TlInZnSiTe4 in I222, +1.5% uniaxial strain parallel to [100] by HSE06 hybrid DFT → longest Zn bond length in the first coordination shell 2.704 Å, average transverse strain -0.367 %